Calculations on cubic Li2ZnSi in F-43m, cubic (element: Zn) with PBEsol, harmonic yield a root-mean-square displacement of Zn along one axis at 298 K by PBEsol of 0.097 Å.